Compound; Space group; Functional; Enthalpy of formation [eV per atom]; experimental value
Pd3Pt4Al; I4/mmm; DFT-r2SCAN; -0.38; -
Pt4BiSb3Se4; Cm; DFT-PBEsol; -0.41; -
Nd10In3Te3; P-62m; DFT-r2SCAN; -0.89; -
Cs4Ag2TaNbSe8; F222; PET-MAD-S 1.6 (machine-learned potential); -1.15; -
ZrPt2Cu; I4/mmm; DFT-HSE06; -0.98; -
MgMo3Te4I4; R3m; r2SCAN+rVV10; -0.42; -
HfNi4Al3; R-3m; DFT-r2SCAN; -0.61; -
Y2Cu5Bi; P21/m; DFT-r2SCAN; -0.35; -
ordered Ba0.25Ca0.75Mg2; R3m; DFT-r2SCAN; -0.11; -
PdTe; R3m; DFT-r2SCAN; -0.37; PdTe (P63/mmc): formation enthalpy = -39 kJ/mol (298 K)
Zr2CoSi; Pmc21; DFT-r2SCAN; -0.63; -
Sc5MgAl6; Immm; DFT-r2SCAN; -0.40; -